DFT results

With BEEF-vdW, we obtain for cubic Cr2MnTa (F-43m) a lowest q = 0 optical phonon frequency ν_opt (minus sign if imaginary) of 221.0 cm^-1.

Calculations on tetragonal PbSn2Te4Zn (P4mm) with PET-OMAD-S (machine-learned potential) yield a lowest q = 0 optical phonon frequency ν_opt (minus sign if imaginary) of -77.16 cm^-1.

With r2SCAN+D3(BJ)-ATM, we obtain for monoclinic CaI4Li2 (C2/m) a lowest q = 0 optical phonon frequency ν_opt (minus sign if imaginary) of 36.87 cm^-1, a one-third of the trace of the high-frequency dielectric tensor of 3.324 and an isotropically averaged refractive index n(λ → ∞) of 1.823.

With HSE03, we obtain for Heusler AlCo2Nb a lowest q = 0 optical phonon frequency ν_opt (minus sign if imaginary) of 214.3 cm^-1.

With PET-OMat-S (machine-learned potential), we obtain for In4GaP2Sb3 (R3m) a lowest q = 0 optical phonon frequency ν_opt (minus sign if imaginary) of 26.08 cm^-1.

With DFT-r2SCAN, we obtain for orthorhombic CaCdCu4O6 (Pmm2) (-1.5% (100) biaxial strain) a lowest q = 0 optical phonon frequency ν_opt (minus sign if imaginary) of 81.54 cm^-1.

With DFT-r2SCAN, we obtain for wurtzite-derived Mg2N3Sb (uniaxially strained by -1.6% along [001]) a lowest q = 0 optical phonon frequency ν_opt (minus sign if imaginary) of 142.3 cm^-1, an average κL at 300 K of 41.18 W/mK and a κl,avg (300 K, no isotope scattering) of 42.72 W/mK.

Calculations on trigonal Hg2S3SeZn2 (P3m1) with DFT-r2SCAN yield a lowest q = 0 optical phonon frequency ν_opt (minus sign if imaginary) of 12.89 cm^-1.

Calculations on trigonal Se (uniaxially strained by +1.5% along [11-20]) with r2SCAN+D3(BJ) yield a lowest q = 0 optical phonon frequency ν_opt (minus sign if imaginary) of 105.9 cm^-1.

With HSE03, we obtain for IrPS (P213) a lowest q = 0 optical phonon frequency ν_opt (minus sign if imaginary) of 142.3 cm^-1.

Calculations on hexagonal CoMg2Sn (P63/mmc) (uniaxially strained by -2% along [11-20]) with DFT-PBEsol yield a lowest q = 0 optical phonon frequency ν_opt (minus sign if imaginary) of 82.38 cm^-1.

With SevenNet-l3i5 (machine-learned potential), we obtain for A15 AuTa3 a lowest q = 0 optical phonon frequency ν_opt (minus sign if imaginary) of 44.74 cm^-1.

With PET-OMat-S (machine-learned potential), we obtain for hexagonal BiLaNi (P63/mmc) (same cell size and shape as LaNiSb) a lowest q = 0 optical phonon frequency ν_opt (minus sign if imaginary) of -44.51 cm^-1.

With DFT-PBEsol, we obtain for trigonal Ga3InP3Sb (P3m1) (under 1 GPa) a lowest q = 0 optical phonon frequency ν_opt (minus sign if imaginary) of 41.17 cm^-1.

Calculations on monoclinic I2NaO6Rb (Pm) with DFT-HSE06 yield a lowest q = 0 optical phonon frequency ν_opt (minus sign if imaginary) of -40.00 cm^-1.

Calculations on orthorhombic AlCu4W (Cmmm) with DFT-PBEsol yield a lowest q = 0 optical phonon frequency ν_opt (minus sign if imaginary) of 131.1 cm^-1, an electron-phonon coupling parameter of 0.499 and a mean free path of electrons at 300 K of 5.239 nm.

With DFT-r2SCAN, we obtain for CuBC4N4 (P-43m) a lowest q = 0 optical phonon frequency ν_opt (minus sign if imaginary) of 82.66 cm^-1, a one-third of the trace of the high-frequency dielectric tensor of 3.121, an isotropically averaged refractive index n(λ → ∞) of 1.766 and a linear birefringence (e-ray index minus o-ray index) of 0.000.

With DFT-PBEsol, we obtain for tetragonal CdS2Zn (P-4m2) (uniaxially strained by +0.8% along [001]) a lowest q = 0 optical phonon frequency ν_opt (minus sign if imaginary) of 67.32 cm^-1.

Calculations on monoclinic AlBrCuGaS3 (Cm) (+1.5% shear, axes [001] and [010]) with DFT-r2SCAN yield a lowest q = 0 optical phonon frequency ν_opt (minus sign if imaginary) of 54.30 cm^-1, a one-third of the trace of the high-frequency dielectric tensor of 5.379 and an isotropically averaged refractive index n(λ → ∞) of 2.319.

Calculations on NiAuIn4 (P4/mmm) with DFT-HSE06 yield a lowest q = 0 optical phonon frequency ν_opt (minus sign if imaginary) of 73.92 cm^-1.

Calculations on NbTi5C6 (P-3m1) (+1.5% uniaxial strain along [0001]) with DFT-PBEsol yield a lowest q = 0 optical phonon frequency ν_opt (minus sign if imaginary) of 108.6 cm^-1.

Calculations on NiAs-type BaO (+2.4% [1-100] uniaxial strain, lateral dimensions fixed) with PBEsol+D3(BJ)+SOC yield a lowest q = 0 optical phonon frequency ν_opt (minus sign if imaginary) of 82.59 cm^-1.

Calculations on triclinic Br3Cl3GeKSc (P1) with PET-MAD-S 1.6 (machine-learned potential) yield a lowest q = 0 optical phonon frequency ν_opt (minus sign if imaginary) of 22.24 cm^-1.

Calculations on orthorhombic AuPdRhZr (Pmmm) (+1.6% [010] uniaxial strain, lateral dimensions fixed) with DFT-PBEsol yield a lowest q = 0 optical phonon frequency ν_opt (minus sign if imaginary) of 117.0 cm^-1.

With DFT-r2SCAN, we obtain for RbLaO2 (P63/mmc) (on the lattice of KLaO2) a lowest q = 0 optical phonon frequency ν_opt (minus sign if imaginary) of 45.06 cm^-1, a one-third of the trace of the high-frequency dielectric tensor of 3.624, an isotropically averaged refractive index n(λ → ∞) of 1.904 and a linear birefringence (e-ray index minus o-ray index) of -0.151.

With DFT-r2SCAN, we obtain for tetragonal CuRh5 (P4/mmm) (under 8 GPa) a lowest q = 0 optical phonon frequency ν_opt (minus sign if imaginary) of 97.43 cm^-1.

With DFT-HSE06, we obtain for tetragonal Ag2GaS4Y (I-4) (same cell size and shape as ScAg2GaS4) a lowest q = 0 optical phonon frequency ν_opt (minus sign if imaginary) of 20.08 cm^-1.

With DFT-HSE06, we obtain for K2HgSnSe4 (I-42m) a lowest q = 0 optical phonon frequency ν_opt (minus sign if imaginary) of 38.76 cm^-1.

Calculations on HfTe2 (P-3m1) (at 1 GPa) with r2SCAN+D3(BJ) yield a lowest q = 0 optical phonon frequency ν_opt (minus sign if imaginary) of 99.42 cm^-1.

Calculations on tetragonal As5BGa2In2 (I-4m2) (uniaxially strained by +3% along [110]) with PET-OMAD-S (machine-learned potential) yield a lowest q = 0 optical phonon frequency ν_opt (minus sign if imaginary) of 45.05 cm^-1.

Calculations on W2CoRh (Pmm2) with DFT-PBEsol yield a lowest q = 0 optical phonon frequency ν_opt (minus sign if imaginary) of 85.26 cm^-1, an electron-phonon coupling parameter of 0.494 and a mean free path of electrons at 300 K of 5.688 nm.

Calculations on triclinic F2O3Te2 (P-1) (+2% (001) biaxial strain, out-of-plane dimension fixed) with PET-MAD-S 1.6+D3(BJ) (machine-learned potential) yield a lowest q = 0 optical phonon frequency ν_opt (minus sign if imaginary) of 74.08 cm^-1.